Calculated properties

orthorhombic aluminum tungstate / revPBE+D3 (remark: D3 may have made this false) / volume of the unit cell 1054 Å³ / number of formula units Z 4 / volume per atom 15.50 Å³
Ge9Si in I-4m2 / PBE+D3 / volume of the unit cell 469.2 Å³ / number of formula units Z 2
Rb2CaNiF6 in P4/mmm / r2SCAN+U / volume of the unit cell 156.1 Å³ / number of atoms in the cell 10
SiSn in Fm-3m / GFN1-xTB (tight binding) / volume of the unit cell (8 atoms) 157.1 Å³
rock salt silver(I) chloride in Fm-3m / optB88-vdW / volume of the unit cell (8 atoms) 172.4 Å³ / volume per atom 21.55 Å³
YPtSn in F-43m / SCAN / volume of the unit cell (12 atoms) 283.8 Å³ / volume per atom 23.65 Å³
KAu2Sb in P4/nmm / r2SCAN+rVV10 / volume of the unit cell (Z = 2) 224.6 Å³
Ba2HfS2Te2 in I4/mmm / DFT-r2SCAN (remark: doubtful) / volume of the unit cell (14 atoms) 439.7 Å³
Cs2PdF6 in P-3m1 / DFT (LDA) / volume of the unit cell 143.5 Å³ / number of atoms in the cell 9 / volume per atom 15.94 Å³
Mn2Fe5Co in P4mm / MEAM (force field) / volume of the unit cell 93.95 Å³ / number of atoms in the cell 8
NaLiS2 in P3m1 / SevenNet-0+D3(BJ) (machine-learned potential) / volume of the unit cell 287.4 Å³ / number of formula units Z 4 / volume per atom 17.97 Å³
CsSc16Hf6Te36 in P2/m / r2SCAN+rVV10 / volume of the unit cell (Z = 1) 1964 Å³ / volume per atom 33.29 Å³